Calculated properties

Calculations on trigonal Cu2DySi2 (P-3m1, trigonal) with r2SCAN meta-GGA (remark: 4f moments left out) yield a net magnetic moment of 0.00 μB/formula unit.
Calculations on grattarolaite (Fe3PO7) with DFT-LDA (remark: not the ground state) yield a net magnetic moment of 14.98 μB/formula unit.
With r2SCAN meta-GGA, we obtain for pyrochlore Ru2Gd2O7 (remark: the magnetic order is undecided) a net magnetic moment of 0.00 μB/formula unit.
With r2SCAN+rVV10, we obtain for orthorhombic Ag2SrGeS4 (I222, orthorhombic) a net magnetic moment of 0.00 μB/formula unit.
With r2SCAN meta-GGA, we obtain for tetragonal Tl3Fe (P4_2/mnm, tetragonal) (remark: another spin order may be lower) a net magnetic moment of 2.64 μB/formula unit.
Calculations on orthorhombic Al3Zn3Mn2 (Pmmm, orthorhombic) with PBEsol+SOC (remark: another spin order may be lower) yield a net magnetic moment of 4.87 μB/formula unit.
Calculations on trigonal Al2GeS4 (P31m, trigonal) with HSE06+D3 yield a net magnetic moment of 0.00 μB/formula unit.
Calculations on hexagonal MnNiGe (P63/mmc) with r2SCAN meta-GGA yield a net magnetic moment of 0.00 μB/formula unit.
Calculations on monoclinic VMnF5 (C2/c, monoclinic) with r2SCAN meta-GGA (remark: other calculations of this phase find no net moment) yield a net magnetic moment of 7.0 μB/formula unit.
Calculations on monoclinic Be2MgTe3 (Cc, monoclinic) with r2SCAN+rVV10 yield a net magnetic moment of 0.00 μB/formula unit.
Calculations on ZrCo3Ge2 (C2/m) with r2SCAN meta-GGA yield a net magnetic moment of 0.00 μB/formula unit.
With r2SCAN+rVV10, we obtain for MgHSCl (P63mc) a net magnetic moment of 0.00 μB/formula unit.
With r2SCAN meta-GGA, we obtain for YNi2 (P6/mmm) a net magnetic moment of 0.00 μB/formula unit.
Calculations on tetragonal ZnCu2SiTe4 (I-4, tetragonal) with r2SCAN+rVV10 yield a net magnetic moment of 0.00 μB/formula unit.
Calculations on orthorhombic AgSi2P3 (Cmc2_1, orthorhombic) with r2SCAN+rVV10 yield a net magnetic moment of 0.00 μB/formula unit.
Calculations on SrHfN2 (P4/nmm) with r2SCAN meta-GGA yield a net magnetic moment of 0.00 μB/formula unit.